First-principles data

With DFT (r2SCAN), we obtain for W7Mo intermetallic (Im-3m) an ε2^inter(3 eV) of 20 and an ε2^inter(5 eV) of 22.
Calculations on GaIn2P2As (Cm) with DFT (PBEsol) yield a formation energy per atom of -0.2 eV per atom.